First-principles data

| Compound | Symmetry | Case | Functional | Remark | Result |
|---|---|---|---|---|---|
| ferroelectric orthorhombic hafnium(IV) oxide | - | Mg dopant on a Hf site next to a Ta dopant on a Hf site (Mg_Hf–Ta_Hf) | HSE06 | the host may rearrange around Mg_Hf–Ta_Hf(+1) | metastable transition level above valence band (+1/0) 1.48 eV; metastable transition level below conduction band (+1/0) 4.60 eV |
| α-quartz silicon(IV) oxide | #154 | Al dopant on a Si site next to a F dopant on an O site (Al_Si–F_O) | r²SCAN | - | metastable transition level above valence band (0/-1) 6.40 eV; metastable transition level above valence band (-1/-2) 5.29 eV |
| hexagonal La2O3 | P-3m1 | Ge on La's site next to N on O's site | HSE06 | - | metastable transition level above valence band (0/-1) 4.22 eV; metastable transition level below conduction band (0/-1) 1.08 eV |
| β-trisilicon tetranitride | #176 | Hf dopant on a Si site next to a vacant N site (Hf_Si–Va_N) | r²SCAN | - | metastable transition level above valence band (+3/+2) -0.28 eV; metastable transition level above valence band (+2/+1) -0.45 eV |